First-principles data

Calculations on Sn5Se3Te2 (space group C2/m) with PET-OMAD-S (machine-learned potential) yield a lowest optical phonon frequency at Γ (imaginary shown as negative) of 18.38 cm-1.
Calculations on Rh2AuIn (space group P4/mmm) with r²SCAN yield a Fermi-level density of states g(EF) in the presence of SOC of 0.69 per eV per atom.
With GGA-PBEsol, we obtain for Zn5S2SeTe2 (space group R3m) (+1.5% uniaxial strain along [1-100]) an E(ε) − E(0) of 1.223 meV/atom and a uniaxial stress σ (positive in tension) of 1.129 GPa.
With r²SCAN, we obtain for monoclinic Au2CoPdSn4(010) surface (space group C2/m, #12) (6.2 Å film) a ⟨dNN⟩ of 2.596 Å, a film thickness t from the outermost nuclear positions of 4.185 Å and a minimum distance between any two atoms of 2.501 Å.
Calculations on a sheet of PdV2S2Se4 (space group C2/m) (2 layers) with HSE yield a D(E) averaged from about 0.2 eV below to about 0.2 eV above EF of 0.147 states/eV per atom.
Calculations on tetragonal Al3Cu2Ir2 (space group I4mm, #107) with GGA-PBEsol yield a formation enthalpy of -0.52 eV/atom.
With r²SCAN + spin-orbit coupling, we obtain for rhombohedral CdIn4P4S (space group R3m, #160) (remark: The undoped crystal's own electrons and holes change the coefficient by 10 μV/K or more up to 10¹⁸ per cm³ at 900 K, and the second set's often at heavier doping and lower temperature too. Those values hang on the gap, and on giving electrons and holes the same relaxation time. r2SCAN usually makes a gap too narrow. HSE06 gives these bands a gap of 1.28 eV) a Sa (undoped, 600 K) of -517 uV/K, a Sa (undoped, 900 K) of -340 uV/K, an intrinsic Seebeck coefficient along the c axis at 600 K of -831 uV/K and an intrinsic Seebeck coefficient along the c axis at 900 K of -561 uV/K.
Calculations on InCr(BF4)F2 (space group P1) with r²SCAN+U shifted to the HSE06 gap yield a lowest photon energy with direct absorption coefficient α_dir ≥ 1 μm⁻¹ of 3.81 eV, a calculated blueshift of the absorption onset from the bandgap of 0.15 eV, a lowest photon energy with direct absorption coefficient α_dir ≥ 10 μm⁻¹ of 3.98 eV, a direct optical absorption coefficient α at λ = 589 nm of 0.00 per μm and a limiting efficiency of a 0.5-micrometre-thick solar cell based on the direct absorption spectrum of 0.2 %.